Simulation summary

According to DFT-r2SCAN, Ba₄SrAu₂ (space group Ima2) has a conventional cell volume (Z = 4) of 1364 Å³.
At the DFT-r2SCAN level, BaGeAs₂O₈ (space group C2/m) shows a conventional cell volume of 335.9 Å³, a number of atoms in the cell of 24 and a volume per atom of 14.00 Å³.
According to mBEEF, MoCu3Te4 (space group P-43m) has a conventional cell volume of 205.0 Å³ and a number of formula units Z of 1.
At the PET-OMat-S (machine-learned potential) level, Pt₃NiGeSi₃ (space group Pm) shows a conventional cell volume (Z = 1) of 119.3 Å³.
According to DFT-PBEsol, Sc3GaAl2N6 (space group Cm) has a conventional cell volume (Z = 2) of 298.5 Å³.
According to GFN1-xTB (tight binding), β-gallium oxide has a conventional cell volume of 223.7 Å³ and a number of atoms in the cell of 20.
At the DFT-r2SCAN level, YCoGe (space group P4/nmm) shows a conventional cell volume (6 atoms) of 108.0 Å³ and a volume per atom of 18.00 Å³.
At the SevenNet-l3i5 (machine-learned potential) level, ordered SrHf₀.₅Ti₀.₅O₃ (space group Fm-3m) shows a conventional cell volume of 527.8 Å³ and a number of atoms in the cell of 40.
According to DFT-r2SCAN, Cu₅O₄F (space group Pma2) has a conventional cell volume of 220.2 Å³ and a number of atoms in the cell of 20.
At the rigid-ion Morse (force field) level, GeTiO4 (space group Pmmm) shows a conventional cell volume (Z = 2) of 119.1 Å³ and a volume per atom of 9.923 Å³.
At the optB88-vdW level, geversite (platinum diantimonide) shows a conventional cell volume of 283.6 Å³ and a number of formula units Z of 4.
According to DFT-PBE, WSiC₂ (space group P6₃mc) has a conventional cell volume (Z = 2) of 94.29 Å³.
At the DFT-r2SCAN level, perovskite potassium nickel trifluoride (space group Pm-3m) shows a conventional cell volume (5 atoms) of 63.70 Å³.
At the r2SCAN+rVV10 level, CsThIr₄Si₄ (space group P4/mmm) shows a conventional cell volume (Z = 1) of 204.0 Å³ and a volume per atom of 20.40 Å³.
At the DFT-PBEsol level, W3Nb3Co7 (space group R3m) shows a conventional cell volume (hexagonal axes) of 497.5 Å³, a number of formula units Z of 3 and a volume per atom of 12.76 Å³.
At the DFT-PBEsol level, Pb3O4 (space group Pbam) shows a conventional cell volume of 232.6 Å³ and a number of formula units Z of 2.
According to DFT-r2SCAN, Ag₂HfSiO₅ (space group P2₁2₁2₁) has a conventional cell volume of 475.9 Å³ and a number of formula units Z of 4.
At the SevenNet-l3i5 (machine-learned potential) level, SrRuTeO₆ (space group P312) shows a conventional cell volume (9 atoms) of 131.9 Å³ and a volume per atom of 14.65 Å³.
At the MACE-MPA-0 (machine-learned potential) level, InGa5P3Sb3 (space group P3m1) shows a conventional cell volume (12 atoms) of 316.2 Å³.
At the PET-OMat-S (machine-learned potential) level, ScBiAl2O6 (space group R3) shows a conventional cell volume (hexagonal axes) of 321.1 Å³ and a number of atoms in the cell of 30.
At the r2SCAN+rVV10 level, Ba₃Ga₃SiH (space group Imm2) shows a conventional cell volume (16 atoms) of 439.0 Å³ and a volume per atom of 27.44 Å³.
At the DFT-r2SCAN level, Ba₆PdCu (space group P-31c) shows a conventional cell volume (Z = 2) of 825.6 Å³.
At the DFT-PBEsol level, Mn₅Cr₃Co₄Ge₄ (space group P-43m) (remark: doubtful) shows a conventional cell volume of 183.8 Å³ and a number of atoms in the cell of 16.
According to PET-OMAD-S (machine-learned potential), double perovskite Ca₂ZnWO₆ has a conventional cell volume of 231.1 Å³ and a number of formula units Z of 2.
According to DFT-r2SCAN, Hg₃TeSe₂ (space group Imm2) has a conventional cell volume of 376.8 Å³ and a number of formula units Z of 2.
At the r2SCAN+rVV10 level, NbI₂Cl₃ (space group C222₁) shows a conventional cell volume (24 atoms) of 728.9 Å³.
According to DFT-PBEsol, Ir₂NiGe₂Si (space group P3m1) has a conventional cell volume of 84.40 Å³ and a number of atoms in the cell of 6.
At the r2SCAN+rVV10 level, CuInO(AsO₄) (space group P-1) shows a conventional cell volume (Z = 4) of 392.6 Å³ and a volume per atom of 12.27 Å³.
At the r2SCAN+U level, K₂Mn₂Si₃O₉ (space group Pc) shows a conventional cell volume of 451.8 Å³ and a number of atoms in the cell of 32.
According to DFT-r2SCAN, MgMnB4 (space group Cmmm) has a conventional cell volume of 208.8 Å³ and a number of atoms in the cell of 24.
At the rigid-ion Morse (force field) level, TiMnO3 (space group R3c) shows a conventional cell volume (hexagonal axes, 30 atoms) of 322.6 Å³.
According to DFT-r2SCAN, ScZr3Ru4Te4 (space group P-43m) has a conventional cell volume (12 atoms) of 249.0 Å³ and a volume per atom of 20.75 Å³.